First-principles data

Compound; Space group; Method; Result
Hf1 Hg1 O3; #167; r²SCAN; "unit cell volume (hexagonal axes, Z = 6) 391.2 Å³; volume per atom 13.04 Å³"
BaSi2O5; Pnma; LDA; "unit cell volume 459.8 Å³; number of formula units Z 4"
Cu₂MnAl Heusler alloy; #225; BLYP; unit cell volume (Z = 4) 217.8 Å³
PdAgC2; P63/mmc; r²SCAN+rVV10; unit cell volume (Z = 2) 100.3 Å³
Ba1 Cl6 In2; #188; r²SCAN; unit cell volume (18 atoms) 608.2 Å³
CdZn3S2Se2; R3m; MACE-MPA-0 (machine-learned potential); unit cell volume (hexagonal axes, 24 atoms) 562.4 Å³
La3ThO6I; Cmcm; r²SCAN; "unit cell volume (Z = 12) 2781 Å³; volume per atom 21.07 Å³"
Mo1 N2 W1; #164; PET-OMat-S (machine-learned potential); "unit cell volume 40.50 Å³; number of atoms in the cell 4"
CsLuTe2; R-3m; PET-OMAD-S+D3(BJ) (machine-learned potential); unit cell volume (hexagonal axes, Z = 3) 417.2 Å³
Nb; #223; r²SCAN; "unit cell volume (8 atoms) 148.1 Å³; volume per atom 18.51 Å³"
Ge1 O4 Si1; #4; PBE; "unit cell volume 185.6 Å³; number of atoms in the cell 12; volume per atom 15.47 Å³"
Fe1 O6 Sn2 Zn1; #1; r²SCAN+U; unit cell volume (10 atoms) 115.9 Å³
TiGe; R-3m; r²SCAN; "unit cell volume (hexagonal axes, 6 atoms) 97.01 Å³; volume per atom 16.17 Å³"
Heusler Rh₂MnGe; #225; r²SCAN; "unit cell volume 221.0 Å³; number of formula units Z 4"
La1 S4 Th3; #12; r²SCAN; "unit cell volume 382.1 Å³; number of formula units Z 2; volume per atom 23.88 Å³"
Pd1 Pt7; #225; GFN1-xTB (tight binding); "unit cell volume 547.9 Å³; number of formula units Z 4"